According to DFT (r2SCAN), tetragonal Be4RuNi4Te [P4/nmm] (remark: the magnetic order is undecided) has a magnetic moment per formula unit of 0.15 μB.